Simulation summary

- Sr3LaCo2O8 (space group Amm2), element: Co: PBEsol+U+V mean U by linear response 8.31 eV, mean V to the ligands by linear response 1.38 eV, d share of the valence-band top by PBEsol+U+V 3 %